{"compound": "tetragonal intermetallic Zr4FeAg", "space_group": "P4/mcc", "method": "DFT (r2SCAN)", "unit cell volume [Å³]": 242.6, "number of atoms in the cell": 12, "volume per atom [Å³]": 20.22}